Calculated properties

monoclinic magnesium zinc oxide MgZnO$_{2}$ [Pm] by rigid-ion Morse (force field) → unit cell volume (16 atoms) 189.5 Å³, volume per atom 11.84 Å³